First-principles data

According to r²SCANh, Al3GaIn2P6 (P31m) has a unit-cell volume of 264.0 Å³ and a number of atoms in the cell of 12. At the r2SCAN level, Ir3TiO8 (Immm) shows a unit-cell volume (24 atoms) of 254.9 Å³. At the MACE-MPA-0 (machine-learned potential) level, calcium tellurite (P21/c) shows a unit-cell volume (Z = 4) of 323.3 Å³. According to r²SCAN+D3(BJ)-ATM, ZnCdMg4O6 (C2/m) has a unit-cell volume of 238.6 Å³, a number of atoms in the cell of 24 and a volume per atom of 9.941 Å³. According to LDA, SrSn2 (I41/amd) has a unit-cell volume (12 atoms) of 370.3 Å³. At the MACE-MPA-0 (machine-learned potential) level, CsNO3 (Pmmn) shows a unit-cell volume of 199.0 Å³ and a number of atoms in the cell of 10. At the HSE06 level, Ag2ZrSe2O6F2 (Cmce) shows a unit-cell volume of 1517 Å³ and a number of formula units Z of 8. According to r2SCAN, Sr3Se2O9 (P63/mmc) has a unit-cell volume (28 atoms) of 350.0 Å³. At the MACE-MPA-0 (machine-learned potential) level, ordered Mg0.25Hg0.75S (P3m1) shows a unit-cell volume of 208.8 Å³, a number of atoms in the cell of 8 and a volume per atom of 26.09 Å³. According to r²SCAN+rVV10, MoMn2Cl7 (C2) has a unit-cell volume of 900.4 Å³, a number of formula units Z of 4 and a volume per atom of 22.51 Å³. According to SevenNet-l3i5 (machine-learned potential), Al2YLaO6 (I-42m) has a unit-cell volume of 215.5 Å³, a number of atoms in the cell of 20 and a volume per atom of 10.77 Å³. According to PET-MAD-S 1.6+D3(BJ) (machine-learned potential), AlAgSiSe4 (I-4) has a unit-cell volume (14 atoms) of 337.0 Å³.